Simulation summary

At the MS-B86bl level, MgY3Si2 (P4/mmm, #123) shows a volume of the unit cell of 143.0 Å³ and a number of atoms in the cell of 6.
According to PBE, ScYAlInO6 (R3, #146) has a volume of the conventional unit cell (hexagonal axes) of 395.2 Å³ and a number of atoms in the cell of 30.
According to r2SCAN, MgSnN2 (I-42d, #122) has a volume of the conventional unit cell of 223.2 Å³, a number of formula units Z of 4 and a volume per atom of 13.95 Å³.
According to MACE-MPA-0 (machine-learned potential), HfCdGa2 (P4/mmm, #123) has a unit cell volume of 73.14 Å³, a number of atoms in the cell of 4 and a volume per atom of 18.29 Å³.
At the MACE-MPA-0 (machine-learned potential) level, Ti4GeSi (P-6m2, #187) shows a unit cell volume of 93.18 Å³, a number of formula units Z of 1 and a volume per atom of 15.53 Å³.
At the LDA level, Rb2NaRhF6 (Fm-3m, #225) shows a volume of the conventional unit cell (40 atoms) of 563.6 Å³ and a volume per atom of 14.09 Å³.
According to PBE, Ge2Sb2Se5 (Cm, #8) has a unit cell volume (18 atoms) of 497.3 Å³.
According to r2SCAN, Cr3Al2B2 (Cmmm, #65) has a unit cell volume (14 atoms) of 151.3 Å³.
At the PBEsol level, TaVCN (P3m1, #156) shows a volume of the unit cell (4 atoms) of 39.60 Å³ and a volume per atom of 9.901 Å³.
According to HISS, Ra2ZnSeO6 (Fm-3m, #225) has a cell volume V of 523.8 Å³ and a number of formula units Z of 4.
At the r2SCAN level, Ba4Pt3Ga (Pmm2, #25) shows a cell volume (Z = 1) of 250.7 Å³.
According to r2SCAN, Tb4Zr2N5 (C2/m, #12) has a volume of the conventional unit cell of 334.4 Å³, a number of atoms in the cell of 22 and a volume per atom of 15.20 Å³.
At the rev-vdW-DF2 level, PtPdTe4 (P2/m) shows a conventional cell volume of 149.6 Å³ and a number of atoms in the cell of 6.
According to r2SCAN+U, MgAl7Mo8O24 (P1, #1) has a volume of the unit cell (Z = 1) of 481.6 Å³ and a volume per atom of 12.04 Å³.
At the PBEsol level, SiGeC2 (P31m, #157) shows a unit cell volume of 138.2 Å³ and a number of formula units Z of 3.
At the PBEsol level, Ti5Co (Cmmm, #65) shows a unit cell volume of 181.9 Å³, a number of atoms in the cell of 12 and a volume per atom of 15.16 Å³.
At the HSE06 level, In7Zn2 (P-31m) shows a cell volume V of 220.0 Å³ and a number of formula units Z of 1.
According to r2SCAN, LaYO3 (P63/mmc, #194) has a unit cell volume of 167.1 Å³ and a number of atoms in the cell of 10.
At the PBE level, Hf2WB6 (R-3m) shows a unit-cell volume (hexagonal axes) of 257.0 Å³ and a number of formula units Z of 3.
According to r2SCAN, ThRhAsN (P4/nmm, #129) has a unit-cell volume (8 atoms) of 144.3 Å³.
At the PET-MAD-S 1.6 (machine-learned potential) level, InGaAl3Sb5 (Cm, #8) shows a cell volume of 608.1 Å³ and a number of formula units Z of 2.
According to MS2, HfZr2B6 (P6/mmm, #191) has a cell volume V of 90.15 Å³ and a number of atoms in the cell of 9.
At the r2SCAN+U level, BaWF7 (P21/m, #11) shows a volume of the conventional unit cell of 259.7 Å³, a number of atoms in the cell of 18 and a volume per atom of 14.43 Å³.
According to r2SCAN, MgAl2GeN4 (Pmn21) has a volume of the conventional unit cell of 176.6 Å³ and a number of formula units Z of 2.